Calculated properties

HgAuI3 (space group Cc) by r2SCAN+rVV10 -> volume of the unit cell (Z = 4) 737.2 Å³
Nb5Pt4Cu (space group P4/mmm) by DFT (PBEsol) -> volume of the conventional unit cell (10 atoms) 156.0 Å³, volume per atom 15.60 Å³
MoBaP2O8 (space group P-3m1, trigonal) by PET-OMat-S (machine-learned potential) -> unit cell volume (12 atoms) 182.6 Å³, volume per atom 15.22 Å³
ZrLiSe2 (space group P-3m1, trigonal) by r2SCAN meta-GGA -> unit cell volume 80.92 Å³, number of formula units Z 1
GaSF (space group R3m, rhombohedral) by CHGNet 0.3.0+D3(BJ) (machine-learned potential) -> cell volume V (hexagonal axes, 9 atoms) 177.3 Å³
Pu3NpRb4O12 (space group I4/mmm, tetragonal) by r2SCAN+U -> unit-cell volume 640.8 Å³, number of atoms in the cell 40
InAlGa4N6 (space group R3, rhombohedral) by SevenNet-0 (machine-learned potential) -> conventional cell volume (hexagonal axes) 438.1 Å³, number of atoms in the cell 36, volume per atom 12.17 Å³
MnCu2Te2 (space group P-3m1, trigonal) by r2SCAN meta-GGA -> cell volume 106.4 Å³, number of formula units Z 1
ZrHf3Si2Ge2 (space group Pm) by revPBE -> cell volume V 146.2 Å³, number of formula units Z 1
Al15NiSb12As4 (space group R3m, rhombohedral) by r2SCAN+rVV10 -> cell volume (hexagonal axes) 2605 Å³, number of atoms in the cell 96, volume per atom 27.14 Å³
Be2IrRh (space group Fm-3m, cubic) by r2SCAN meta-GGA -> cell volume V 170.9 Å³, number of atoms in the cell 16, volume per atom 10.68 Å³
Ir2Te (space group P63/mmc, hexagonal) by MS0 -> cell volume 108.2 Å³, number of formula units Z 2, volume per atom 18.04 Å³